zinc-blende Sn<sub>0.5</sub>Ge<sub>0.5</sub>(100) slab by r2SCAN meta-GGA => r²SCAN adsorption energy E<sub>ads</sub> of molecularly adsorbed H<sub>2</sub>O -0.51 eV
trirutile iron tellurate by r²SCAN+U => closest Te–O contact distance 1.93 Å, closest Fe–O contact distance 2.01 Å
P42/mnm SnO2(100) on I41/a HfGeO4(001) by r²SCAN+rVV10 with HSE06 band edges => valence band discontinuity ΔE<sub>v</sub> (positive if higher in SnO<sub>2</sub>) 0.310 eV, conduction band discontinuity ΔE<sub>c</sub> (positive if higher in SnO<sub>2</sub>) -3.08 eV
orthorhombic Ag<sub>5</sub>Au<sub>12</sub>Al<sub>2</sub> [Immm] by r2SCAN meta-GGA => Ag 4d PDOS at E<sub>F</sub> (states/eV/Ag atom) 0.048, Au 5d PDOS at E<sub>F</sub> (states/eV/Au atom) 0.078, Al 3p PDOS at E<sub>F</sub> (states/eV/Al atom) 0.37
Ba7Sn(BO3)6 [R-3], at 300 K by r2SCAN meta-GGA => frequency below which phonons contribute 50% of κ<sub>L</sub> 37 cm^-1, frequency below which phonons contribute 90% of κ<sub>L</sub> 113 cm^-1
rhombohedral CoNi<sub>2</sub>CuAl<sub>4</sub> [R-3m] by r2SCAN meta-GGA => density of states at the Fermi energy 0.24 per eV per atom
trigonal HgSbP [P3m1] by r²SCAN+rVV10 => average volume per atom 28 Å³ per atom
cubic Na<sub>6</sub>NiBr<sub>6</sub>Cl<sub>2</sub> [Fm-3m] by r²SCAN+U+rVV10 => average spin moment m<sub>s</sub> per Ni site including the moments it induces 2 Bohr magnetons